Simulation summary

With r2SCAN, we obtain for Au$_2$Ba$_3$In$_3$ [Cmcm, no. 63] an absorption of a small sphere in water (400 to 700 nm) of 21 μm²/μm³ and an absorption of a small sphere in water (700 to 1350 nm) of 8.5 μm²/μm³.